First-principles data

formula, space group, system, method, remark, result
RuIr5, Cmmm, -, HSE06, -, density of states within about 0.2 eV of the Fermi level 0.637 states/eV per atom
GdCrB4, Pbam, -, r2SCAN, -, bulk modulus 199 GPa
LaMgAg2, Fm-3m, -, r2SCAN, -, interband ε2 (0.5 eV) 32; interband ε2 (0.75 eV) 29; interband ε2 (1 eV) 25; interband ε2 (1.25 eV) 18; interband ε2 (1.5 eV) 19; interband ε2 (2 eV) 13
La3Ni2Si3(130) surface, Cmcm, without spin polarization, r2SCAN, -, surface energy 1.00 J/m²
scandium monosilicide/InAlAs2(110), -, -, r²SCAN with HSE06 band edges, this method failed a lab check: a barrier's change between two contacts on one III–V crystal; this method failed a lab check: a barrier's change between two nitrides or other such compounds on Si or Ge, electron barrier 0.266 eV; hole barrier 1.09 eV
Ba7Cu3H17, P31c, -, r²SCAN + spin-orbit coupling, -, valence spin splitting 3 meV; conduction spin splitting 0.00 meV
CaNiIn6, P4/mmm, -, r2SCAN, -, field gradient Vzz (Ca) 1.58 ×10²¹ V/m²; field gradient's asymmetry (Ca) 0.00; quadrupole coupling size (Ca) 1.56 MHz; highest NQR line (Ca) 0.333 MHz; field gradient Vzz (Ni) -0.76 ×10²¹ V/m²; field gradient's asymmetry (Ni) 0.00
RbNa2AuO2, Pnnm, -, r2SCAN, -, distance to the next valence band 0.00 eV
CaNb3O6, Immm, -, r2SCAN, -, mean linear thermal expansion (100 K) 2.3 ppm/K; mean linear thermal expansion (200 K) 5.1 ppm/K; mean linear thermal expansion (300 K) 6.6 ppm/K; mean linear thermal expansion (400 K) 7.3 ppm/K; mean linear thermal expansion (500 K) 7.7 ppm/K; mean linear thermal expansion (700 K) 8.0 ppm/K
In3Ga8, Immm, -, r2SCAN, -, plasma frequency 6.71 eV; rms Fermi velocity 10.1 ×10⁵ m/s; resistivity times mean free path 11.5 ×10⁻¹⁶ Ω m²; lowest plasma frequency 5.51 eV; highest plasma frequency 7.28 eV; resistivity times mean free path along best axis 10.0 ×10⁻¹⁶ Ω m²
In2Ga2N3As, Pm, -, PBEsol, -, lowest optical phonon at the zone centre (negative if imaginary) 48.77 cm⁻¹
ordered MgMnSi0.75Ge0.25, I4mm, "[110] axis strained by +1.5%, remaining dimensions unchanged", r2SCAN, "not the ground state; doubtful: the cells may be in different spin or electronic states, so their differences needn't come from the stated change", lowest optical phonon at the zone centre (negative if imaginary) 115.7 cm⁻¹
Cd6S2SeTe3, P3m1, -, Stillinger-Weber (force field), -, lowest optical phonon at the zone centre (negative if imaginary) 30.16 cm⁻¹
AgMgGaTe3, Cm, at 300 K, r²SCAN+rVV10, -, lattice thermal conductivity within one 100 nm grain (a) 0.91 W/(m K); lattice thermal conductivity within one 100 nm grain (b) 1.8 W/(m K); lattice thermal conductivity within one 100 nm grain (c) 0.86 W/(m K)
G-phase Zr6Ni16Ge7, -, -, r2SCAN, -, resistivity rise at 300 K 0.37 % per K; resistivity at 77 K 9.7 μΩ cm; resistivity of 8nm wire along best of three axes at 300 K 100 μΩ cm; current weighted mean free path at 300 K 3.9 nm; Drude lifetime at 300 K 18 fs; electronic thermal conductivity by Wiedemann Franz at 300 K 10 W/(m K)
ZrTaC2, P-3m1, -, OFR2, -, volume 11.9 Å³ per atom
ordered Mg0.2Cd0.4Hg0.4S(100) surface, Imm2, thickness t = 6.2 Å, HSEsol, -, theoretical band gap 1.94 eV
C14H10Cl2N4, C2/c, -, r²SCAN+rVV10, -, electron density of states mass 6.7 m_e; effective density of conduction states at 300 K 4.4e+20 per cm³; distance to the next conduction band 0.00 eV; hole mass 15 m_e; hole density of states mass 8.2 m_e; effective density of valence states at 300 K 5.9e+20 per cm³
black sodalite (Na4Al3Si3O12), -, -, r2SCAN, without LO-TO splitting, highest zone-center phonon frequency 1070 cm⁻¹
B2 TiNi, Pm-3m, -, RPBE, -, spin moment of Ti 0.00 μB; spin moment of Ni 0.00 μB
Sr2ZnPBi, P21/m, -, r2SCAN, -, lowest optical phonon at the zone centre (negative if imaginary) 40.86 cm⁻¹; mean lattice thermal conductivity at 300 K 1.727 W/(m K); mean lattice thermal conductivity at 300 K with a single isotope of each element 1.737 W/(m K)
La2Pd4CuAl3, P-4m2, -, r2SCAN, -, reflectance (450 nm) 52 %; reflectance (550 nm) 54 %; reflectance (633 nm) 61 %; reflectance (650 nm) 63 %
Ti2Pd6Cu, Fmmm, -, r2SCAN, -, mean Bader basin volume (Ti) 9.1 Å³; mean Bader basin volume (Pd) 17.1 Å³; mean Bader basin volume (Cu) 11.8 Å³
C10H8BrNO2, P-1, -, r²SCAN+rVV10, -, electron mass (at 28° from [111]) 3.6 m_e; electron mass (at 4° from [10−1]) 4.3 m_e; electron mass (at 15° from [1−10]) 9.1 m_e
YCuP2, I-4m2, -, PET-OMat-S (machine-learned potential), without LO-TO splitting, highest zone-center phonon frequency 403 cm⁻¹
NiSbO4, I41md, -, CHGNet 0.3.0 (machine-learned potential), -, shear modulus (Hill average) 31.93 GPa; Young's modulus (Hill average) 87.66 GPa; elastic constant C11 191.4 GPa; elastic constant C12 38.36 GPa; elastic constant C13 100.0 GPa; elastic constant C33 192.3 GPa
P63/mmc Tm(0001) on Fm-3m CsF(100), -, -, r²SCAN+rVV10, -, shortest distance across 2.13 Å; interface dipole 3.19 eV
LaPd3Al2, Cmcm, -, r2SCAN, -, nearest neighbours (Pd–Al) 2.48 Å; nearest neighbours (La–Pd) 2.94 Å
ordered CuAlTe1.5S0.5, C2, -, r²SCAN+rVV10, -, theoretical band gap 1.42 eV
In2Se3, Imm2, Zn dopant on an In site, r²SCAN+rVV10 with HSE06 band edges, further charges may be stable, transition level above valence band (0/-1) 0.52 eV; transition level below conduction band (0/-1) 0.62 eV
FrCeCdTe3, Cmcm, -, r²SCAN+rVV10 shifted to the HSE06 gap, -, theoretical onset above band gap 0.89 eV; onset of direct absorption at 10 per μm 3.79 eV; direct absorption at 589 nm 0.00 per μm; efficiency of an ideal solar cell 0.5 μm thick by direct absorption 2.9 %
AgGaIBr3, P1, -, r²SCAN+rVV10 shifted to the HSE06 gap, -, onset of direct absorption at 1 per μm 3.87 eV; theoretical onset above band gap 0.10 eV; onset of direct absorption at 10 per μm 4.37 eV; direct absorption at 589 nm 0.00 per μm; efficiency of an ideal solar cell 0.5 μm thick by direct absorption 0.2 %